Computed values

Calculations on n-type conduction in rhombohedral CdPtF$_{6}$ in No. 148 with HSE06 + SOC yield a peak thermoelectric power factor per relaxation time at room temperature of 19 ×10¹⁰ W/(m K² s), a peak thermoelectric power factor per relaxation time at 600 K of 36 ×10¹⁰ W/(m K² s) and a peak thermoelectric power factor per relaxation time at 900 K of 42 ×10¹⁰ W/(m K² s). With r2SCAN + SOC, we obtain for hole transport in trigonal BaAgRhF$_{6}$ in No. 149 (remark: The holes are so heavy that they may hop rather than move in bands, which the calculation assumes) a peak thermoelectric power factor per relaxation time at room temperature of 1.8 ×10¹⁰ W/(m K² s), a peak thermoelectric power factor per relaxation time at 600 K of 1.4 ×10¹⁰ W/(m K² s) and a peak thermoelectric power factor per relaxation time at 900 K of 1.4 ×10¹⁰ W/(m K² s). With HSE06, we obtain for hole transport in hexagonal HoAgSn in No. 186 a peak thermoelectric power factor per relaxation time at room temperature of 0.25 ×10¹⁰ W/(m K² s), a peak thermoelectric power factor per relaxation time at 600 K of 1.0 ×10¹⁰ W/(m K² s) and a peak thermoelectric power factor per relaxation time at 900 K of 1.9 ×10¹⁰ W/(m K² s). With r2SCAN + SOC, we obtain for hole transport in scotlandite (PbSO$_{3}$) a peak thermoelectric power factor per relaxation time at room temperature of 8.3 ×10¹⁰ W/(m K² s), a peak thermoelectric power factor per relaxation time at 600 K of 21 ×10¹⁰ W/(m K² s) and a peak thermoelectric power factor per relaxation time at 900 K of 36 ×10¹⁰ W/(m K² s).